[r²SCAN+rVV10] Ta2SiO7 [C2, #5]: cell volume V = 239.4 Å³, number of formula units Z = 2, volume per atom = 11.97 Å³
[r²SCAN] SrGa4O7 [C2/c, #15]: unit cell volume (Z = 4) = 683.0 Å³, volume per atom = 14.23 Å³
[PET-OMAD-S (machine-learned potential)] BAl4N2As3 [I-4m2, #119]: cell volume V (20 atoms) = 306.0 Å³
[PET-OMat-S (machine-learned potential)] HfTi2Cu3Ga3 [Amm2]: volume of the unit cell = 274.3 Å³, number of formula units Z = 2
[r²SCAN+D3(BJ)-ATM] LaPdCu2 [R3m]: unit-cell volume (hexagonal axes, 12 atoms) = 228.9 Å³
[r²SCAN] RuInSi2P5 [P1, #1]: unit-cell volume = 159.7 Å³, number of atoms in the cell = 9
[r²SCAN] Mn2Pd4AlSn [R-3m, #166]: conventional cell volume (hexagonal axes) = 370.6 Å³, number of atoms in the cell = 24, volume per atom = 15.44 Å³
[rev-vdW-DF2] ReO3 (rhenium trioxide) [P4/mmm, #123]: unit cell volume (4 atoms) = 52.90 Å³, volume per atom = 13.22 Å³
[HSE06] Ba2RuRhSn2 [P-4m2, #115]: unit-cell volume (Z = 1) = 174.2 Å³, volume per atom = 29.04 Å³
[r²SCAN] NaReO4 (sodium perrhenate) [P3121, #152]: unit cell volume = 383.9 Å³, number of formula units Z = 3, volume per atom = 21.33 Å³
[PBE] BaAl2SnO6 [R3, #146]: unit cell volume (hexagonal axes) = 351.3 Å³, number of atoms in the cell = 30, volume per atom = 11.71 Å³
[r²SCAN+U] NiO(OH)2 [P212121, #19]: unit cell volume = 197.0 Å³, number of atoms in the cell = 24